tetragonal Sr₂Pd₄Ge₃As [P4̄m2] by r2SCAN => reflectance (450 nm) 38 %, reflectance (550 nm) 62 %, reflectance (633 nm) 68 %, reflectance (650 nm) 69 %
orthorhombic Y₂NiGe₃ [Pmm2] by r2SCAN => reflectance (450 nm) 46 %, reflectance (550 nm) 47 %, reflectance (633 nm) 52 %, reflectance (650 nm) 53 %
Laves phase U₂Fe₃Ge by r2SCAN => reflectance (450 nm) 55 %, reflectance (550 nm) 57 %, reflectance (633 nm) 61 %, reflectance (650 nm) 62 %
cubic CeIrSi [P2₁3] by r2SCAN => reflectance (450 nm) 46 %, reflectance (550 nm) 51 %, reflectance (633 nm) 53 %, reflectance (650 nm) 53 %
trigonal Ca₂Ni₄GeSi [P3̄m1] by r2SCAN => reflectance (450 nm) 51 %, reflectance (550 nm) 42 %, reflectance (633 nm) 51 %, reflectance (650 nm) 52 %
hexagonal BaAcAg₄ [P6/mmm] by r2SCAN => reflectance (450 nm) 53 %, reflectance (550 nm) 67 %, reflectance (633 nm) 67 %, reflectance (650 nm) 68 %
tetragonal NbPt₂Zn [P4/mmm] by r2SCAN => reflectance (450 nm) 52 %, reflectance (550 nm) 58 %, reflectance (633 nm) 58 %, reflectance (650 nm) 58 %
rhombohedral ThPu₂C₂ [R3̄m] by r2SCAN => reflectance (450 nm) 37 %, reflectance (550 nm) 43 %, reflectance (633 nm) 53 %, reflectance (650 nm) 53 %